Re$_3$ZrB$_4$ in P6$_3$/m by DFT (PBE) => density 13.16 g/cm³, energy above competing phases 147 meV/atom, cohesive energy 7.25 eV/atom, states at Fermi level 0.38 per eV per atom
AlBP$_2$ in P3m1, -0.5% equibiaxial strain in (11$\bar{2}$0) by DFT (PBEsol) => bulk modulus 112 GPa
MgSiNi$_3$ in Pm$\bar{3}$m by DFT (PBEsol) => energy of formation 0.1 eV/atom
Ga2AlP3 in P3m1 by DFT (PBE) (remark: doubtful) => mean electron mass 0.39 m_e
GaIrMg in Fdd2 by r2SCAN meta-GGA => density 10.66 g/cm³, cohesive energy 4.35 eV/atom, states at Fermi level 0.10 per eV per atom
Pt3Sn2Se6 in P3m1 by HSE06 hybrid DFT => volume 25 Å³/atom
Be2C in Fm-3m, +1.6% biaxial strain in the (001) plane by DFT (PBEsol) => bulk modulus 186 GPa
Nb$_2$NaO$_4$Br$_3$ in Cmm2 by a switching path (energies and Berry phases in r²SCAN) => ideal switching field 5.4 MV/cm
AlInN$_2$ in P3m1 by DFT-LDA => lowest optical phonon at the zone centre (negative if imaginary) 146.7 cm⁻¹
MoP2 in Cmc21 by r2SCAN meta-GGA => density 5.92 g/cm³, cohesive energy 4.69 eV/atom, states at Fermi level 0.17 per eV per atom
antifluorite Na$_2$S in Fm$\bar{3}$m by PET-OMAD-S (machine-learned potential) => shear modulus (Hill average) 15.95 GPa, Young's modulus (Hill average) 40.27 GPa, elastic constant C11 50.78 GPa, elastic constant C12 16.93 GPa, elastic constant C44 15.34 GPa, Poisson's ratio (Hill average) 0.262; vs measured: C11 81.4 GPa (antifluorite), C12 33.4 GPa (antifluorite), C44 21.3 GPa (antifluorite)
ThCuTlTeSe$_2$ in Cmcm by r2SCAN meta-GGA => electronic permittivity 7.97
Sn$_2$Ir$_2$La in I4/mmm by phonons alone in PBEsol, at 300 K => mean free path of electrons at 300 K 6.9 nm
hcp Y in P63/mmc by DFT-LDA => density of states within about 0.2 eV of the Fermi level 1.952 states/eV per atom
BeSrGe in P4/nmm by r2SCAN meta-GGA => volume 21 Å³/atom
ZrGeSi2O8 in P3m1 by r2SCAN meta-GGA => hole mass (harmonic mean over directions) 1.837 m_e